DFT (r2SCAN) predicts that Hf7Pt3 [P63mc] has an energy above the hull (EAH) of 33 meV per atom, a crystal binding energy relative to isolated atoms of 6.89 eV per atom, a density of states at the Fermi level of 0.90 per eV per atom, a bare Sommerfeld coefficient of 21.3 mJ/(mol K²), a crystal density of 14.49 g/cc and a formation energy E_f calculated with spin–orbit coupling (SOC) of -0.738 eV per atom. r2SCAN+U predicts that monoclinic ZnFeP2O8 [P21/m] has a vibrational entropy S_vib at T = 50 K of 12 J/(mol K), a vibrational entropy S_vib at T = 100 K of 49 J/(mol K), a vibrational entropy S_vib at T = 200 K of 132 J/(mol K), a vibrational entropy S_vib at T = 298 K of 205 J/(mol K), a vibrational entropy S_vib at T = 600 K of 370 J/(mol K) and a vibrational entropy S_vib at T = 1000 K of 511 J/(mol K). DFT (r2SCAN) gives tetragonal RuRh3Sr8O16 [I-4] an energy above the hull (EAH) of 0.0 meV per atom, a crystal binding energy relative to isolated atoms of 5.21 eV per atom, a density of states at the Fermi level of 0.25 per eV per atom, a bare Sommerfeld coefficient of 16.8 mJ/(mol K²) and a crystal density of 5.91 g/cc. PBEsol+DMFT gives tetragonal PtMn2W [P4/mmm] (uniaxially strained by +1.6% along [110]) a linear specific heat coefficient γ of 29.580 mJ/(mol K²). r2SCAN+rVV10 predicts that HgZrS2 [P2/m] has an energy above the hull (EAH) of 46 meV per atom, a crystal binding energy relative to isolated atoms of 4.52 eV per atom, a density of states at the Fermi level of 0.22 per eV per atom, a bare Sommerfeld coefficient of 2.04 mJ/(mol K²), a crystal density of 5.90 g/cc and a formation energy E_f calculated with spin–orbit coupling (SOC) of -1.284 eV per atom. r2SCAN, harmonic, at constant volume gives tetragonal Sn3Sc7N2 [I4/mmm] a harmonic heat capacity CV at 298 K (r2SCAN) of 266 J/(mol K). r2SCAN+U gives monoclinic CoNaCs2F6 [C2/m] a vibrational entropy S_vib at T = 50 K of 42 J/(mol K), a vibrational entropy S_vib at T = 100 K of 113 J/(mol K), a vibrational entropy S_vib at T = 200 K of 232 J/(mol K), a vibrational entropy S_vib at T = 298 K of 317 J/(mol K), a vibrational entropy S_vib at T = 600 K of 481 J/(mol K) and a vibrational entropy S_vib at T = 1000 K of 606 J/(mol K). PBEsol+DMFT predicts that monoclinic Cu2Ni2Co [C2] has a linear specific heat coefficient γ of 95.35 mJ/(mol K²). DFT (r2SCAN) gives rhombohedral InBi3Ag4S8 [R-3m] an energy above the hull (EAH) of 28 meV per atom, a crystal binding energy relative to isolated atoms of 3.13 eV per atom, a density of states at the Fermi level of 0.04 per eV per atom, a bare Sommerfeld coefficient of 1.6 mJ/(mol K²), a crystal density of 6.84 g/cc and a formation energy E_f calculated with spin–orbit coupling (SOC) of -0.297 eV per atom. DFT (r2SCAN) gives orthorhombic Mn3B4 [Immm] an energy above the hull (EAH) of 20 meV per atom, a crystal binding energy relative to isolated atoms of 5.31 eV per atom, a density of states at the Fermi level of 0.26 per eV per atom, a bare Sommerfeld coefficient of 4.27 mJ/(mol K²) and a crystal density of 6.07 g/cc. In experiments on it, the density is 6.12 g/cm³. r2SCAN, harmonic, at constant volume gives tetragonal ZnCu2GeO4 [I-42d] a harmonic heat capacity CV at 298 K (r2SCAN) of 153.6 J/(mol K). DFT (r2SCAN) gives tetragonal Fe2MnGeH [P4/mmm] an energy above the hull (EAH) of 49 meV per atom, a crystal binding energy relative to isolated atoms of 3.82 eV per atom, a density of states at the Fermi level of 0.39 per eV per atom, a bare Sommerfeld coefficient of 4.60 mJ/(mol K²) and a crystal density of 7.68 g/cc. DFT (r2SCAN) predicts that Y2FeAlC [P4/mmm] has an energy above the hull (EAH) of 77 meV per atom, a crystal binding energy relative to isolated atoms of 5.18 eV per atom, a density of states at the Fermi level of 0.44 per eV per atom, a bare Sommerfeld coefficient of 5.15 mJ/(mol K²) and a crystal density of 4.82 g/cc. DFT (r2SCAN) gives tetragonal Zn2Au2Ca [P4/nmm] an energy above the hull (EAH) of 24 meV per atom, a crystal binding energy relative to isolated atoms of 2.90 eV per atom, a density of states at the Fermi level of 0.36 per eV per atom, a bare Sommerfeld coefficient of 4.30 mJ/(mol K²), a crystal density of 9.38 g/cc and a formation energy E_f calculated with spin–orbit coupling (SOC) of -0.536 eV per atom. DFT (r2SCAN) predicts that AgGaSeS [I212121] has a vibrational entropy S_vib at T = 50 K of 28.0 J/(mol K), a vibrational entropy S_vib at T = 100 K of 62.8 J/(mol K), a vibrational entropy S_vib at T = 200 K of 115.2 J/(mol K), a vibrational entropy S_vib at T = 298 K of 151.2 J/(mol K), a vibrational entropy S_vib at T = 600 K of 218.4 J/(mol K) and a vibrational entropy S_vib at T = 1000 K of 268.8 J/(mol K). PET-OMAD-S (machine-learned potential) gives orthorhombic MoP [Pnma] a lowest zone-centre optic mode frequency (negative when imaginary) of 175.8 1/cm, an average linear thermal expansion coefficient at 300 K of 6.193 ×10⁻⁶ K⁻¹, a macroscopic Grüneisen parameter at 300 K of 1.446, an isobaric heat capacity at 300 K of 43.52 J/(mol K) and an entropy at 298.15 K of 44.86 J/(mol K).